Computed values

Calculations on MgBeSn<sub>2</sub>As<sub>4</sub> [I-4] with r²SCAN+rVV10 and r²SCAN (remark: signs depend on the cell's orientation) yield a piezoelectric strain coefficient (d14) of 0.9 pC/N, a piezoelectric strain coefficient (d15) of -0.5 pC/N, a piezoelectric strain coefficient (d31) of -0.9 pC/N and a piezoelectric strain coefficient (d36) of -0.8 pC/N. Calculations on CaPt4Sn [F-43m] with r2SCAN yield an interband ε2 (0.5 eV) of 72, an interband ε2 (0.75 eV) of 25, an interband ε2 (1 eV) of 37, an interband ε2 (1.25 eV) of 51, an interband ε2 (1.5 eV) of 26 and an interband ε2 (2 eV) of 33.